Simulation summary

Ba₃GaSb₃ (space group Cmce) / r²SCAN+rVV10 / mass per unit volume: 5.25 g cm⁻³ / energy relative to competing phases: -30 meV/atom / energy of cohesion: 3.71 eV per atom [observed: Ba3GaSb3 (orthorhombic, Pnma): density = 5.28 g/cm³ (calculated from X-ray cell)]
Ti₂Mn₃Ge (space group P6₃/mmc) / r2SCAN / mass per unit volume: 6.51 g cm⁻³ / energy of cohesion: 4.11 eV per atom / Fermi-level density of states: 0.58 per eV per atom
CaZnOSe (space group P63mc), holes / r²SCAN + SOC / Seebeck coefficient (1e+18 cm⁻³ doping, 300 K): 444 uV/K / Seebeck coefficient (1e+19 cm⁻³ doping, 300 K): 253 uV/K / Seebeck coefficient (1e+20 cm⁻³ doping, 300 K): 106 uV/K / Seebeck coefficient (1e+21 cm⁻³ doping, 300 K): 47 uV/K
FeIr₇ (space group Fm3̄m) / AM05 (remark: not the ground state) / magnetic moment per atom: 0.42 Bohr magnetons per atom
MgAu₄Ga (space group Cmmm) / r2SCAN / electric field gradient Vzz at Mg: -0.27 ×10²¹ V/m² / EFG asymmetry parameter η at the Mg site: 0.56 / magnitude of the Mg quadrupole coupling constant: 1.31 MHz / highest-frequency Mg NQR line: 0.373 MHz / electric field gradient Vzz at Ga: 1.88 ×10²¹ V/m² / EFG asymmetry parameter η at the Ga site: 0.04
RbC₉ (space group P6/mmm) / r2SCAN / bulk modulus: 93 GPa
YMgPtZn (space group F4̄3m) / r2SCAN / density of states at the Fermi energy including spin-orbit interaction: 0.50 per eV per atom / cohesive energy Ec including the spin-orbit interaction: 3.81 eV per atom
Ti₂TaB₆ (space group P6/mmm) / HSE06 / density of electronic states g(E) within roughly 0.2 eV on either side of the Fermi level: 0.185 states/eV per atom